Computed values

At the r2SCAN+rVV10 level, monoclinic Ag₄AuSbTe₄ (space group Cc, no. 9) shows a unit cell volume (40 atoms) of 1064 Å³. At the PBE+D3(BJ) level, Ag2FCl (space group P4/mmm) shows a unit-cell volume (4 atoms) of 72.96 Å³. According to r²SCAN, ThIrSn (space group P-62m) has a conventional cell volume (Z = 3) of 204.6 Å³ and a volume per atom of 22.73 Å³. At the rev-vdW-DF2 level, rhombohedral Ag₂MgHgF₆ (space group R-3, no. 148) shows a conventional cell volume (hexagonal axes) of 426.2 Å³, a number of formula units Z of 3 and a volume per atom of 14.21 Å³. According to HISS, tetragonal Ru₂CO (space group I4₁/amd, no. 141) (remark: doubtful: it relaxed to a cell whose proportions differ from the given one's by over 8%) has a conventional cell volume (16 atoms) of 162.9 Å³. At the r2SCAN+D3(BJ) level, Bi2Se3 (space group C2/m) shows a cell volume of 290.2 Å³ and a number of formula units Z of 2. At the GGA-PBEsol level, monoclinic La₃PS₂ (space group C2/m, no. 12) shows a unit cell volume of 302.7 Å³ and a number of formula units Z of 2. According to MN15, cubic Ba₂ZnSeO₆ (space group Fm-3m, no. 225) has a conventional cell volume (40 atoms) of 494.6 Å³. At the GGA-PBE level, rhombohedral CdZn₄S₄Te (space group R3m, no. 160) shows a unit cell volume (hexagonal axes, 30 atoms) of 687.8 Å³. At the rigid-ion Morse (force field) level, magnesium metasilicate perovskite shows a unit-cell volume (20 atoms) of 173.6 Å³. According to GGA-PBEsol, tetragonal neptunium diarsenide (NpAs₂) (space group P4/nmm, no. 129) has a unit cell volume of 120.8 Å³, a number of atoms in the cell of 6 and a volume per atom of 20.14 Å³. At the r²SCAN level, monoclinic Y₂Sc₃Ni₂ (space group C2/m, no. 12) shows a cell volume (14 atoms) of 308.0 Å³.